Within GW (G₀W₀@r²SCAN), La₂Si₂O₇ in P1, no. 1 is found to have a quasiparticle weight at valence top of 0.79 and a quasiparticle weight at conduction bottom of 0.82.
Tl₃Np₃ZrS₈ in R3̄m, no. 166 was studied in r²SCAN+rVV10, where its site moments (Np) equals 3.58 μB and its site moments (Zr) equals 0.08 μB.
Within PBEsol, Heusler VCo₂Sn is found to have an elastic constant C12 of 170.9 GPa, an elastic constant C44 of 105.9 GPa, a largest spin moment on one atom of 1.045 μB, a Poisson's ratio (Hill average) of 0.338, a longitudinal speed of sound in a polycrystal of 5.673 km/s and a transverse speed of sound in a polycrystal of 2.808 km/s.
the CoAl(110)–LaAlO₃(112̄0) interface was studied in r²SCAN+rVV10 with HSE06 band edges, where its electron barrier equals 1.57 eV.